Calculated properties

r2SCAN+rVV10 run on Eu(OH)2Cl (P21/m) finished: ρ = 5.14 g/cm^3, formation energy ΔEcp relative to the most competing phases = -47 meV per atom, cohesive energy = 4.43 eV atom⁻¹
DFT (r2SCAN) run on copper chromium oxide CuCr2O4 (I41/amd, No. 141) finished: ρ = 5.47 g/cm^3, formation energy ΔEcp relative to the most competing phases = 6 meV per atom, cohesive energy = 5.13 eV atom⁻¹ [experiment: density 5.4 g/cm³ (tetragonal spinel)]
DFT (r2SCAN) run on Ge3Si2O(PO4)6 (P-31c) finished: ρ = 3.14 g/cm^3, formation energy ΔEcp relative to the most competing phases = 0 meV per atom, cohesive energy = 5.45 eV atom⁻¹
DFT (r2SCAN) run on K2Ge4Se9 (P1, No. 1) finished: ρ = 4.12 g/cm^3, formation energy ΔEcp relative to the most competing phases = 42 meV per atom, cohesive energy = 3.23 eV atom⁻¹
r2SCAN+rVV10 run on Ru2MnSb (Fm-3m) finished: ρ = 10.61 g/cm^3, formation energy ΔEcp relative to the most competing phases = -83 meV per atom, cohesive energy = 5.17 eV atom⁻¹, D(EF) = 0.41 per eV per atom
DFT (r2SCAN) run on calcium niobium oxide CaNbO3 (Imma, No. 74) finished: ρ = 4.87 g/cm^3, formation energy ΔEcp relative to the most competing phases = 81 meV per atom, cohesive energy = 6.45 eV atom⁻¹, D(EF) = 0.32 per eV per atom
r2SCAN+rVV10 run on Tl2AgAsSe4 (I-42m, No. 121) finished: ρ = 7.06 g/cm^3, formation energy ΔEcp relative to the most competing phases = 16 meV per atom, cohesive energy = 2.97 eV atom⁻¹
DFT (PBEsol) run on Hf3TaC4 (Pm-3m) finished: ρ = 13.41 g/cm^3, nearest-neighbor distance averaged over all atoms = 2.279 Å, a-axis length = 4.558 Å, average bond length from Ta to its 6 closest atoms = 2.279 Å, average bond length from Hf to its 6 closest atoms = 2.279 Å